{"formula": "amorphous B40Ni50W10", "xc": "r2SCAN", "remark": "a learned potential made the glass; this method failed its lab check", "total thermal conductivity at 300 K [W/(m K)]": 4.73, "electronic thermal conductivity at 300 K [W/(m K)]": 4.04, "vibrational thermal conductivity at 300 K [W/(m K)]": 0.69}
{"formula": "amorphous W58Al21Zr21", "xc": "r2SCAN", "remark": "a learned potential made the glass; this method failed its lab check", "total thermal conductivity at 300 K [W/(m K)]": 4.76, "electronic thermal conductivity at 300 K [W/(m K)]": 4.30, "vibrational thermal conductivity at 300 K [W/(m K)]": 0.46}
{"formula": "amorphous Zr67Y33", "xc": "r2SCAN", "remark": "a learned potential made the glass; some cells are partly ordered; this method failed its lab check", "total thermal conductivity at 300 K [W/(m K)]": 4.45, "electronic thermal conductivity at 300 K [W/(m K)]": 3.91, "vibrational thermal conductivity at 300 K [W/(m K)]": 0.54}
{"formula": "amorphous Ni44P25Pt16Au15", "xc": "r2SCAN", "remark": "a learned potential made the glass; this method failed its lab check", "total thermal conductivity at 300 K [W/(m K)]": 4.75, "electronic thermal conductivity at 300 K [W/(m K)]": 4.31, "vibrational thermal conductivity at 300 K [W/(m K)]": 0.43}